Computed values

HSE06 predicts that Ca8N2Bi2TeSe in #38 (remark: without LO-TO splitting) has a highest zone-center phonon of 458 cm-1.
PBEsol predicts that Cd3SnTe4 in #121 (remark: without LO-TO splitting) has a highest zone-center phonon of 145 cm-1.
MACE-MPA-0 (machine-learned potential) predicts that V2MoCr in #225 (remark: without LO-TO splitting) has a highest zone-center phonon of 263 cm-1.
r2SCAN gives Si2CN4 in #41 (+1.2% uniaxial strain along [100]) (remark: without LO-TO splitting) a highest zone-center phonon of 2337 cm-1.
MACE-MPA-0 (machine-learned potential) predicts that Ti3ZrO in Pm-3m (remark: without LO-TO splitting) has a highest zone-center phonon of 381 cm-1.
PBEsol gives BeZn3S2Se2 in #35 (+0.5% biaxial strain in the (001) plane) (remark: without LO-TO splitting) a highest zone-center phonon of 481 cm-1.
HSE06 predicts that Cs3AuBr2 in I4/mmm (on the lattice of Cs3AuI2) (remark: without LO-TO splitting) has a highest zone-center phonon of 63 cm-1.
r2SCAN gives Z-phase NbCrN (-2% uniaxial strain along [001]) (remark: without LO-TO splitting) a highest zone-center phonon of 611 cm-1.
r2SCAN predicts that AuGeTe4 in C2/m (-1.2% biaxial strain in the (010) plane) (remark: without LO-TO splitting) has a highest zone-center phonon of 156 cm-1.
MACE-MPA-0 (machine-learned potential) gives La5Ga4Al in #123 (remark: without LO-TO splitting) a highest zone-center phonon of 200 cm-1.
PET-OMAD-S (machine-learned potential) predicts that Hg4LaZn in Pmma (remark: without LO-TO splitting) has a highest zone-center phonon of 158 cm-1.
PBEsol gives NaBiSSe in R3m (remark: without LO-TO splitting) a highest zone-center phonon of 223 cm-1.